Calculated properties

LiScIrSb [F-43m], (110) surface, 4.5 Å film; PBEsol; computed energy band gap: 0.0 eV
K2UPuO6 [Fm-3m]; HSE06; computed energy band gap: 2.9 eV
SrNdAlGeO6 [P4_2/m]; HSE06 (remark: 4f levels left out); computed energy band gap: 5.4 eV
CdBiS2I [C2/m]; HSE06; computed energy band gap: 2.3 eV
nickel hexacyanoplatinate [Fm-3m]; r2SCAN; computed energy band gap: 3.8 eV
MgGa2GeO6 [R3], start: r²SCAN; GW (G₀W₀@r²SCAN); computed energy band gap: 5.6 eV
Cu3InSb [P-6m2]; HSE06; computed energy band gap: 0.0 eV
InAl3Ga2N6 [Cm], +1.5% biaxial strain in the (001) plane; HSEsol; computed energy band gap: 3.4 eV
tetragonal strontium tungstate; HSE06; computed energy band gap: 6.1 eV
ordered Cd0.25Hg0.25Zn0.5Te0.5Se0.5 [Cm]; DD-RSH-CAM; computed energy band gap: 1.3 eV
ordered ZnSnAs1.5Sb0.5 [C2]; HISS; computed energy band gap: 0.9 eV
VB2O4 [C2/c]; HSE06; computed energy band gap: 4.9 eV
Ag2HgSnS3Te [Cm]; BEEF-vdW; computed energy band gap: 0.0 eV
Ca8NiPd2 [Cm]; r2SCAN; computed energy band gap: 0.0 eV
SrPdZn4 [F-43m]; HSE06; computed energy band gap: 0.0 eV
Ag2TiSnS4 [Pmn21]; HSE06; computed energy band gap: 1.9 eV
PdTe5 [Cmmm]; HSE06; computed energy band gap: 0.0 eV
Li2MgRhO4 [P2/m]; HSE06; computed energy band gap: 1.3 eV
orthorhombic bismuth sulfide; HSE06; computed energy band gap: 1.8 eV; vs lab value: band gap = 1.3 eV (orthorhombic)
Sr6InCr(BO3)6 [R-3]; HSE06; computed energy band gap: 5.4 eV
Bi3OsO8 [P-1]; r2SCAN; computed energy band gap: 0.4 eV
CaCrP4O12 [C2/c]; HSE06; computed energy band gap: 4.0 eV
Hf3InC2 MAX phase; r2SCAN; computed energy band gap: 0.0 eV
CrVWO6 [P-31c]; HSE06; computed energy band gap: 2.0 eV